With GW (G0W0 from r²SCAN), we obtain for trigonal zinc monosulfide (ZnS) in P3m1 a computed band gap Eg of 3.70 eV. Measurements on ZnS (zinc blende, F-43m) find a band gap of 3.7 eV.
Calculations on orthorhombic dipotassium monoxide (K2O) in Pnma with M11-L yield a computed band gap Eg of 2.53 eV.
With LDA (VWN), we obtain for Ti2CuAg3 in P-6m2 (+1.5% biaxial strain in the (11-20) plane, other dimensions held) a computed band gap Eg of 0.00 eV.
Calculations on tetragonal SrHgF4 in P4/mmm with HSE06 yield a computed band gap Eg of 4.30 eV.